Simulation summary

When Pb3Zn2Se2Te3 (R3m, rhombohedral) is calculated with PBEsol, the conventional cell volume (hexagonal axes, Z = 3) is 807.8 Å³. We ran PBEsol on α-quartz SiO2 (P3121) and found that its conventional cell volume is 116.2 Å³ and its number of atoms in the cell is 9.